## C₄H₁₁N₉O₈ (P-1, no. 2)
r²SCAN+rVV10 shifted to the HSE06 gap results
refractive index at long wavelengths: 1.74
electronic permittivity: 3.03
refractive index at 589 nm: 1.80
birefringence at long wavelengths: 0.508
birefringence at 589 nm: 0.598
Abbe number: 15

## TiAl (101) on top of CaTiO₃ (001) (orthorhombic perovskite structure)
r²SCAN+rVV10 with HSE06 band edges results
electron barrier: -0.05 eV

## Mg6IrPd2 (P-3m1)
HSE results
remark: doubtful: it includes the strain energy of another functional's geometry
formation energy: -0.48 eV/atom

## Sr₂ZnAs₂ (Cmc2₁, no. 36), 600 K
r²SCAN+rVV10 results
median speed (heat carriers along the worst direction): 1.8 km/s
median lifetime (heat carriers along the worst direction): 3.5 ps